Computed values

At the r2SCAN meta-GGA level, TaVW in Imma shows a free-carrier plasma frequency of 4.34 eV, an rms Fermi velocity ⟨v_F²⟩^(1/2) of 5.11 ×10⁵ m/s, a figure of merit ρ0λ of 15.0 ×10⁻¹⁶ Ω m², a minimum unscreened plasma frequency of 4.05 eV, a ħω_p (max) of 4.63 eV and a figure of merit ρλ along the optimal transport axis of 14.1 ×10⁻¹⁶ Ω m².

According to r2SCAN meta-GGA, Ti3NbAl2C2 in P3m1 has a free-carrier plasma frequency of 3.12 eV, an rms Fermi velocity ⟨v_F²⟩^(1/2) of 4.03 ×10⁵ m/s, a figure of merit ρ0λ of 22.1 ×10⁻¹⁶ Ω m², a minimum unscreened plasma frequency of 1.99 eV, a ħω_p (max) of 3.55 eV and a figure of merit ρλ along the optimal transport axis of 17.5 ×10⁻¹⁶ Ω m².

According to r2SCAN meta-GGA, eta-carbide W4Ni2C has a free-carrier plasma frequency of 3.58 eV, an rms Fermi velocity ⟨v_F²⟩^(1/2) of 3.43 ×10⁵ m/s and a figure of merit ρ0λ of 14.4 ×10⁻¹⁶ Ω m².

According to r2SCAN meta-GGA, Cu4Ag3 in I4/mmm has a free-carrier plasma frequency of 8.44 eV, an rms Fermi velocity ⟨v_F²⟩^(1/2) of 11.7 ×10⁵ m/s, a figure of merit ρ0λ of 8.27 ×10⁻¹⁶ Ω m², a minimum unscreened plasma frequency of 8.16 eV, a ħω_p (max) of 8.57 eV and a figure of merit ρλ along the optimal transport axis of 7.75 ×10⁻¹⁶ Ω m².

According to r2SCAN meta-GGA, BaAu2ZnAl in I-4m2 has a free-carrier plasma frequency of 4.86 eV, an rms Fermi velocity ⟨v_F²⟩^(1/2) of 6.64 ×10⁵ m/s, a figure of merit ρ0λ of 14.9 ×10⁻¹⁶ Ω m², a minimum unscreened plasma frequency of 3.31 eV, a ħω_p (max) of 5.47 eV and a figure of merit ρλ along the optimal transport axis of 11.7 ×10⁻¹⁶ Ω m².

According to r2SCAN+U, Fe13O14 in R-3 has a free-carrier plasma frequency of 0.30 eV, an rms Fermi velocity ⟨v_F²⟩^(1/2) of 0.24 ×10⁵ m/s, a figure of merit ρ0λ of 147 ×10⁻¹⁶ Ω m², a minimum unscreened plasma frequency of 0.14 eV, a ħω_p (max) of 0.36 eV and a figure of merit ρλ along the optimal transport axis of 108 ×10⁻¹⁶ Ω m².

At the r2SCAN meta-GGA level, Pt8Si in I4/mmm shows a free-carrier plasma frequency of 5.72 eV, an rms Fermi velocity ⟨v_F²⟩^(1/2) of 4.20 ×10⁵ m/s, a figure of merit ρ0λ of 7.15 ×10⁻¹⁶ Ω m², a minimum unscreened plasma frequency of 5.56 eV, a ħω_p (max) of 6.03 eV and a figure of merit ρλ along the optimal transport axis of 6.52 ×10⁻¹⁶ Ω m².

At the r2SCAN meta-GGA level, Y5ZnSi2 in I4/mcm shows a free-carrier plasma frequency of 1.86 eV, an rms Fermi velocity ⟨v_F²⟩^(1/2) of 2.16 ×10⁵ m/s, a figure of merit ρ0λ of 32.8 ×10⁻¹⁶ Ω m², a minimum unscreened plasma frequency of 1.43 eV, a ħω_p (max) of 2.05 eV and a figure of merit ρλ along the optimal transport axis of 27.6 ×10⁻¹⁶ Ω m².

According to r2SCAN meta-GGA, BaCu5In2 in Immm has a free-carrier plasma frequency of 5.07 eV, an rms Fermi velocity ⟨v_F²⟩^(1/2) of 6.70 ×10⁵ m/s, a figure of merit ρ0λ of 13.5 ×10⁻¹⁶ Ω m², a minimum unscreened plasma frequency of 4.56 eV, a ħω_p (max) of 5.54 eV and a figure of merit ρλ along the optimal transport axis of 11.5 ×10⁻¹⁶ Ω m².

According to r2SCAN meta-GGA, ScPtGaSi in C2/m has a free-carrier plasma frequency of 3.63 eV, an rms Fermi velocity ⟨v_F²⟩^(1/2) of 5.40 ×10⁵ m/s, a figure of merit ρ0λ of 23.0 ×10⁻¹⁶ Ω m², a minimum unscreened plasma frequency of 3.39 eV, a ħω_p (max) of 3.90 eV and a figure of merit ρλ along the optimal transport axis of 18.4 ×10⁻¹⁶ Ω m².

At the r2SCAN meta-GGA level, Y2CoIr3 in R-3m shows a free-carrier plasma frequency of 2.43 eV, an rms Fermi velocity ⟨v_F²⟩^(1/2) of 2.71 ×10⁵ m/s, a figure of merit ρ0λ of 24.5 ×10⁻¹⁶ Ω m², a minimum unscreened plasma frequency of 2.41 eV, a ħω_p (max) of 2.47 eV and a figure of merit ρλ along the optimal transport axis of 24.5 ×10⁻¹⁶ Ω m².

According to r2SCAN meta-GGA, HfZrGa2 in I41md has a free-carrier plasma frequency of 3.39 eV, an rms Fermi velocity ⟨v_F²⟩^(1/2) of 4.41 ×10⁵ m/s, a figure of merit ρ0λ of 19.4 ×10⁻¹⁶ Ω m², a minimum unscreened plasma frequency of 2.32 eV, a ħω_p (max) of 3.81 eV and a figure of merit ρλ along the optimal transport axis of 15.3 ×10⁻¹⁶ Ω m².